First-principles data

formula  space group  theory  remark  energy of mixing from Mg3Al and Au3Al in the I4/mmm structure [meV/atom]
MgAu2Al  I4/mmm, tetragonal  HSE06  doubtful: it includes the strain energy of another functional's geometry  -341.1